Calculated properties

r2SCAN+rVV10+SOC gives C6H18F2N2Pd [C2/m] a ΔEf of -0.40 eV atom⁻¹. r2SCAN predicts that WMo2Si6 [C222] has a stiffness matrix element C44 of 156 GPa, a stiffness matrix element C55 of 157 GPa and a stiffness matrix element C66 of 186 GPa. HSE06 predicts that ScAuOSe [Cmme] has a lowest zone-centre optic mode frequency (negative when imaginary) of -35.99 cm-1. r2SCAN+rVV10 predicts that C8H6F3IO6S [P-1] has an absolute value of the nuclear quadrupole coupling constant of iodine of 2315 MHz and a maximum iodine nuclear quadrupole resonance (NQR) frequency of 644 MHz. HSE06 + SOC gives CuHg2GaSe4 [I-42m] an electron effective mass of 0.06 m_e. PBEsol+U+V (U and V by linear response) predicts that Zn2Fe7O12 [I41/amd] (element: Fe) has an Eg (PBEsol+U+V) of 1.56 eV. r2SCAN gives Y6NSe3S2 [C2/m] a ΔEf of -2.07 eV atom⁻¹. PBEsol predicts that K2CdSnS4 [I-42m] (+1.5% biaxial strain in the (110) plane, other dimensions held) has a lowest zone-centre optic mode frequency (negative when imaginary) of 63.69 cm-1, an ε∞ (isotropic average) of 5.028 and an orientationally averaged refractive index in the long-wavelength limit of 2.242. r2SCAN + SOC predicts that electrons in AgBiCr4O14 [I4] (remark: The electrons are so heavy that they may hop rather than move in bands, which the calculation assumes) has a Seebeck coefficient (1e+18 cm⁻³ doping, 600 K) of -806 μV/K, a Seebeck coefficient (1e+19 cm⁻³ doping, 600 K) of -608 μV/K, a Seebeck coefficient (1e+20 cm⁻³ doping, 600 K) of -410 μV/K and a Seebeck coefficient (1e+21 cm⁻³ doping, 600 K) of -213 μV/K. r2SCAN gives FePd12In3 [P4/mmm] an indium 5p occupation number per atom of 1.9 and an occupied In 5p band centre relative to EF of -3.63 eV. r2SCAN gives Zr2Al [Cmcm] an absorption cross section per unit volume of a small sphere in water from 400 to 700 nm of 14 μm²/μm³ and an absorption cross section per unit volume of a small sphere in water from 700 to 1350 nm of 4.5 μm²/μm³. r2SCAN + SOC predicts that MnGeI4 [C2/m] has an orbital magnetic moment of manganese with spins along the b axis of 0.020 μ_B.